Mn2FeOs5 [Amm2] | r2SCAN | volume per atom 13.4 Å^3/atom
chalcopyrite AgFeSe2 [I-42d] | OFR2 | volume per atom 23.1 Å^3/atom
GaAl4N2P3 [I-4m2], -1.2% biaxial strain in the (001) plane | PET-OMat-S (machine-learned potential) | volume per atom 15.9 Å^3/atom
La2Ir3ZnGa4 [P-4m2] | r2SCAN | volume per atom 19.1 Å^3/atom
ZrAuAl [F-43m] | r2SCAN (remark: doubtful: two programs disagree under PBEsol) | volume per atom 20.7 Å^3/atom
C15H18O5 [P21] | r²SCAN+rVV10 | volume per atom 8.6 Å^3/atom
Mg5Zn6Al [Immm] | r2SCAN | volume per atom 17.0 Å^3/atom
Ni4SiGe [Pmn2_1] | r2SCAN | volume per atom 11.1 Å^3/atom
scandium oxyiodide [C2/m], (100) in-plane biaxial strain of -3% | rVV10 | volume per atom 21.7 Å^3/atom
Sn3Ge5S8 [Cm], Cm atomic arrangement with 25% mixed pairs | PBEsol | volume per atom 20.8 Å^3/atom
HfTiRh6 [P4/mmm], (001) in-plane biaxial strain of -2.4% | PET-MAD-S 1.6 (machine-learned potential) | volume per atom 14.2 Å^3/atom
Li3Pa3USe8 [R-3m] | r2SCAN | volume per atom 25.6 Å^3/atom
Hf2TaC2N [P3m1] | r2SCAN | volume per atom 11.8 Å^3/atom
Co2Pd2Pt3 [C2/m] | r2SCAN | volume per atom 14.2 Å^3/atom
CsKBa2Sb2 [P-6m2], 2 + 2 superlattice | PBEsol | volume per atom 38.8 Å^3/atom
BAl3P3As [Pm] | r2SCAN | volume per atom 18.8 Å^3/atom